Computed values

NiIrCu (space group Cmcm) | r2SCAN | N(EF) with SOC 0.94 per eV per atom | spin-orbit-corrected cohesive energy E_coh 4.88 eV per atom
nickel tungsten oxide (NiWO4) (space group P2_1/c, monoclinic) | r2SCAN+U | density-of-states mass of conduction electrons 1.2 m_e | 300 K effective density of conduction-band states NC 3.1e+19 cm^-3 | gap to the next-higher conduction band in the same spin channel 0.04 eV | valence-band hole effective mass 1.9 m_e | hole density-of-states effective mass 1.8 m_e | valence band effective density of states Nv at 300 K 6.1e+19 cm^-3
C7H16F3NO3S (space group P-1, triclinic) | r2SCAN+rVV10 | B/G 2.16 | longitudinal sound velocity 3.34 km s⁻¹ | shear wave velocity 1.79 km s⁻¹ | mean sound velocity vm 2.00 km s⁻¹ | Debye temperature TD 284 K | κ_min 0.88 W m-1 K-1
Ca2NpF8 (space group I4/mmm) | r2SCAN+U | magnitude of ms(Np) with SOC 2.53 μB | net spin moment μS from a spin-orbit calculation 2.88 μB per formula unit